Simulation summary

Formula	Functional	Remark	Result
P6/mmm YbSi2(10-11) on P-4m2 AlInP2(100) [zincblende (110)]	r2SCAN+rVV10	this method failed a lab check: work of separation	W_sep 1.36 J m-2
Fm-3m ZrO2 (111)/R-3m RbLuS2 (0001) interface	r2SCAN+rVV10	-	W_sep 0.24 J m-2; smallest cross-interface atomic separation 3.01 Å; interfacial dipole energy 1.86 eV
I4/mcm TiSb2(112) on P63/mmc BaNiO3(10-10)	r2SCAN+rVV10	this method failed a lab check: work of separation	W_sep 1.97 J m-2
Cmcm Ta3N5 (110)/Pmc2_1 AlGaN2 (100) [wurtzite (11-20)] interface	r2SCAN+rVV10	-	W_sep 2.01 J m-2; smallest cross-interface atomic separation 1.86 Å; interfacial dipole energy -0.27 eV
Pm-3m SrTl(100) on R-3m ScAlCO(11-20)	r2SCAN+rVV10	this method failed a lab check: work of separation	W_sep 1.41 J m-2
I4/mcm CuAl2 (211)/Pm-3m Ba3SnO (100) interface	r2SCAN+rVV10	-	W_sep 1.46 J m-2; smallest cross-interface atomic separation 1.82 Å; contact potential 1.63 eV
Pm-3m MgAu (110)/P4_32_12 Y2Ge2O7 (101) interface	r2SCAN+rVV10	this method failed a lab check: work of separation	W_sep 1.52 J m-2
Pmn2_1 WTe2 (001)/P6_3/mmc WB2 (0001) interface	r2SCAN+rVV10	-	W_sep 1.56 J m-2; smallest cross-interface atomic separation 2.64 Å; contact potential -0.34 eV
Fd-3m Ge (100)/Fm-3m NaCl (100) interface	r2SCAN+rVV10	-	W_sep 0.347 J m-2; smallest cross-interface atomic separation 2.97 Å; interfacial dipole energy 1.48 eV
Pm-3m RbAu (110)/Pm-3m BaSnO3 (110) interface	r2SCAN+rVV10	-	W_sep 1.16 J m-2; smallest cross-interface atomic separation 2.76 Å; interfacial dipole energy -2.01 eV
Fd-3m TiW (100) [bcc (100)]/Fm-3m HfN (100) interface	r2SCAN+rVV10	-	W_sep 5.04 J m-2; smallest cross-interface atomic separation 2.14 Å; contact potential 1.63 eV
Immm V3B4 (001)/P6/mmm YB2 (10-11) interface	r2SCAN+rVV10	-	W_sep 3.88 J m-2; smallest cross-interface atomic separation 1.78 Å; contact potential 0.542 eV